* monoclinic Al₂Ti₃Hf₃ in No. 11, m/n superlattice, m = 2, n = 2: MACE-MPA-0 (machine-learned potential) ΔE_f -0.21 eV atom⁻¹
* cubic Cr₂₃C₆ in No. 225: r2SCAN+D3 ΔE_f 0.07 eV atom⁻¹; vs experiment: formation enthalpy -327 kJ/mol (298 K)
* monoclinic PtPdSr₂As₂ in No. 7: GGA-PBEsol ΔE_f -1.00 eV atom⁻¹
* monoclinic Ti₃O₅ in No. 9: r2SCAN+U ΔE_f -3.22 eV atom⁻¹; vs experiment: Ti3O5 (C2/m): formation enthalpy -2450 kJ/mol (298 K)
* Hf4CN3 in R-3m: r²SCAN ΔE_f -1.72 eV atom⁻¹
* half-Heusler NbCoSb in F-43m: r²SCAN ΔE_f -0.20 eV atom⁻¹
* hexagonal IrBaO₃ in No. 186: optB88-vdW (remark: doubtful: it includes the strain energy of another functional's geometry) ΔE_f -2.00 eV atom⁻¹
* CsSmSiS4 in P212121: r2SCAN+rVV10 ΔE_f -1.70 eV atom⁻¹
* rhombohedral Ni₁₃O₁₄ in No. 148: r²SCAN ΔE_f -1.13 eV atom⁻¹
* hexagonal IrSr in No. 194: r²SCAN ΔE_f -0.36 eV atom⁻¹
* LuTa₀.₃₅Nb₀.₆₅O₄ in No. 15, disordered solid solution: r²SCAN ΔE_f -3.46 eV atom⁻¹
* cubic SnMgF₆ in No. 225: r²SCAN ΔE_f -3.16 eV atom⁻¹